Calculated properties

Compound, Space group, Method, Remark, Result
alpha-lithium aluminate, -, PET-OMat-S (machine-learned potential), -, "unit-cell volume (hexagonal axes, Z = 3) 99.09 Å³"
Nb8Mo7SbO32, Fmm2, HSE06, -, unit-cell volume (192 atoms) 2300 Å³
IrIn, Pm-3m, AM05, -, unit-cell volume (2 atoms) 32.99 Å³
MoSeS, P-6m2, GFN1-xTB (tight binding), doubtful: it relaxed to a cell whose proportions differ from the given one's by over 8%, unit-cell volume (Z = 4) 228.8 Å³
AlTa2O6, P42/mnm, r2SCANh, -, unit-cell volume 191.3 Å³; number of formula units Z 2; volume per atom 10.63 Å³
InSb3O6(PO4)2, R-3m, r2SCAN+rVV10, -, unit-cell volume (hexagonal axes) 785.4 Å³; number of formula units Z 3
Cu3SbSe4, P-43m, r2SCAN, -, unit-cell volume 181.1 Å³; number of formula units Z 1
rocksalt barium sulfide, Fm-3m, CHGNet 0.3.0 (machine-learned potential), -, unit-cell volume (Z = 4) 266.6 Å³
TiRhAgAl, I-4m2, vdW-DF-cx, -, unit-cell volume (8 atoms) 121.8 Å³; volume per atom 15.23 Å³
SmB5P, P4mm, SevenNet-0 (machine-learned potential), -, unit-cell volume 81.11 Å³; number of atoms in the cell 7
ordered Ba0.5Sr0.5F2, P4/nmm, PBEsol, -, unit-cell volume 212.4 Å³; number of atoms in the cell 12
PbGeC2, P-4m2, PBE+D3, -, unit-cell volume (Z = 1) 60.11 Å³
zinc germanium nitride, P3m1, PET-OMat-S (machine-learned potential), -, unit-cell volume (4 atoms) 47.84 Å³
Li2O, Fm-3m, HSE06, -, unit-cell volume (Z = 4) 95.28 Å³
Ti5MoN6, P3112, r2SCAN, -, unit-cell volume 343.8 Å³; number of atoms in the cell 36
Ag2In3, P-3m1, PET-OMat-S (machine-learned potential), -, unit-cell volume 119.9 Å³; number of atoms in the cell 5
Be3CdZn2Se6, P3m1, r2SCAN, -, unit-cell volume 250.1 Å³; number of formula units Z 1
Li2CuSb, F-43m, r2SCAN+rVV10, -, unit-cell volume (16 atoms) 246.7 Å³
CsLi4Cl5, P-4m2, r2SCAN+rVV10, -, unit-cell volume 228.1 Å³; number of formula units Z 1
Nb3Cr2In, P42/mmc, r2SCAN, -, unit-cell volume 417.6 Å³; number of formula units Z 4; volume per atom 17.40 Å³
wurtzite GaAs, P63mc, PBE, -, unit-cell volume 95.92 Å³; number of formula units Z 2
CsAgHfS3, P21/m, HSE06, -, unit-cell volume 315.5 Å³; number of formula units Z 2
LaRh2IrAl4, R-3m, r2SCAN, -, "unit-cell volume (hexagonal axes, Z = 3) 420.2 Å³"
Cr2ZrGeTe6, Fdd2, r2SCAN+rVV10, -, unit-cell volume (80 atoms) 2241 Å³
Ca2SnBi, P4/mmm, PET-OMat-S (machine-learned potential), -, unit-cell volume 119.2 Å³; number of formula units Z 1
LuGaCl6, C2, rev-vdW-DF2, -, unit-cell volume 409.7 Å³; number of atoms in the cell 16; volume per atom 25.60 Å³
MoSi2C3, Imm2, SevenNet-0 (machine-learned potential), -, unit-cell volume 132.7 Å³; number of atoms in the cell 12
ordered Hf0.5Zr0.5Pt, P4mm, LDA, -, unit-cell volume (4 atoms) 72.09 Å³; volume per atom 18.02 Å³
ordered PbSe0.5S0.25Te0.25, Cmmm, B3LYP, -, unit-cell volume 507.2 Å³; number of atoms in the cell 16; volume per atom 31.70 Å³
MgGeN2, P3m1, AM05, -, unit-cell volume (Z = 1) 47.93 Å³
RbIn, Fd-3m, optB88-vdW, -, unit-cell volume (Z = 8) 580.6 Å³
Mn2Fe2Ni, Cm, PBEsol, -, unit-cell volume (Z = 2) 101.6 Å³